[r²SCAN+rVV10] AlGe8Sb(031) (Imm2, orthorhombic) (remark: may be polar): surface energy = 1.16 J/m²